Simulation summary

[DFT (PBE)] BaSiOSe2 [P212121, No. 19]: net moment = 0.00 μB/formula unit
[DFT (r2SCAN)] CuBe3Zn2 [R-3m, No. 166]: total magnetic moment = 0.00 μB/formula unit
[rev-vdW-DF2] AgOCN [P21/m, No. 11]: net magnetic moment = 0.00 μB per formula unit
[hybrid DFT (HSE06)] Bi2TaSbO8 [P-1]: magnetic moment = 0.00 μB/formula unit
[r²SCAN+rVV10] beta-AuSe [C2/m]: magnetic moment per formula unit = 0.00 μB
[hybrid DFT (HSE06)] Ba2NiAs2 [I4/mmm, No. 139] (remark: another spin order may be lower): magnetic moment = 2.00 μB per formula unit
[hybrid DFT (HSE06)] K2CuO2 [Immm, No. 71]: net magnetic moment = 0.00 μB per formula unit
[DFT (r2SCAN)] V3P [I-4, No. 82]: net magnetic moment = 0.00 μB/formula unit